Computed values

When C25H24AgN8O3P [P1] is calculated with r²SCAN+rVV10, the elastic constant (C44) is 3.9 GPa, the elastic constant (C55) is 4.9 GPa, the elastic constant (C66) is 8.0 GPa, the elastic constant (C14) is 0.1 GPa, the elastic constant (C15) is -0.8 GPa and the elastic constant (C16) is -0.6 GPa.

When MgZn2Al6 [C2/m] is calculated with r2SCAN meta-GGA, the elastic constant (C44) is 39.5 GPa, the elastic constant (C55) is 33.8 GPa, the elastic constant (C66) is 32.4 GPa, the elastic constant (C15) is 0.9 GPa, the elastic constant (C25) is 0.1 GPa and the elastic constant (C35) is 0.5 GPa.

We ran r2SCAN meta-GGA on MgNiSi2 [P21/m] and found that its elastic constant (C44) is 89.3 GPa, its elastic constant (C55) is 15.4 GPa, its elastic constant (C66) is 47.9 GPa, its elastic constant (C15) is 3.9 GPa, its elastic constant (C25) is 11.0 GPa and its elastic constant (C35) is 13.0 GPa.

We ran r2SCAN meta-GGA on Sr2MnZn2As2O2 [I4/mmm] and found that its elastic constant (C11) is 144 GPa, its elastic constant (C12) is 89.9 GPa, its elastic constant (C13) is 34.0 GPa, its elastic constant (C33) is 91.8 GPa, its elastic constant (C44) is 45.0 GPa and its elastic constant (C66) is 58.2 GPa.

We ran r2SCAN meta-GGA on LaRh6Bi4 [P-6m2] and found that its elastic constant (C11) is 175 GPa, its elastic constant (C12) is 131 GPa, its elastic constant (C13) is 113 GPa, its elastic constant (C33) is 185 GPa and its elastic constant (C44) is 31.6 GPa.

When Sc5IrGa4 [P4/mmm] is calculated with r2SCAN meta-GGA, the elastic constant (C11) is 104 GPa, the elastic constant (C12) is 101 GPa, the elastic constant (C13) is 84.8 GPa, the elastic constant (C33) is 106 GPa, the elastic constant (C44) is 75.7 GPa and the elastic constant (C66) is 76.9 GPa.

We ran r2SCAN meta-GGA on Au6ZnAl [I4/mmm] and found that its elastic constant (C11) is 178 GPa, its elastic constant (C12) is 115 GPa, its elastic constant (C13) is 144 GPa, its elastic constant (C33) is 147 GPa, its elastic constant (C44) is 43.6 GPa and its elastic constant (C66) is 10.8 GPa.

We ran r2SCAN meta-GGA on Ag2Cr3NbS8 [C2] and found that its elastic constant (C44) is 23.2 GPa, its elastic constant (C55) is 22.3 GPa, its elastic constant (C66) is 18.5 GPa, its elastic constant (C15) is -7.3 GPa, its elastic constant (C25) is 5.0 GPa and its elastic constant (C35) is 0.5 GPa.

When Pd5GeP [P4/mmm] is calculated with r2SCAN meta-GGA, the elastic constant (C11) is 232 GPa, the elastic constant (C12) is 175 GPa, the elastic constant (C13) is 137 GPa, the elastic constant (C33) is 229 GPa, the elastic constant (C44) is 45.6 GPa and the elastic constant (C66) is 72.1 GPa.

We ran r2SCAN meta-GGA on Ca2Pd21Si6 [Fm-3m] and found that its elastic constant (C11) is 215 GPa, its elastic constant (C12) is 128 GPa and its elastic constant (C44) is 46.5 GPa.

When Ba2Ti4O9F2 [C2/m] is calculated with r2SCAN meta-GGA, the elastic constant (C11) is 216 GPa, the elastic constant (C12) is 102 GPa, the elastic constant (C13) is 84.7 GPa, the elastic constant (C22) is 272 GPa, the elastic constant (C23) is 104 GPa and the elastic constant (C33) is 178 GPa.

We ran r2SCAN meta-GGA on Y2Ga5 [C2/m] and found that its elastic constant (C46) is 5.4 GPa.